Calculated properties

C4H10CaN2O10 (space group C2/c) | r2SCAN+rVV10 | main component V_zz of the EFG tensor at Ca: 1.85 ×10²¹ V/m² | quadrupole asymmetry parameter for calcium: 0.85 | size of the Ca NMR quadrupolar coupling C_Q: 1.82 MHz | highest zero-field quadrupole resonance frequency of the Ca nuclei: 0.360 MHz | main component V_zz of the EFG tensor at N: 0.57 ×10²¹ V/m² | quadrupole asymmetry parameter for nitrogen: 0.12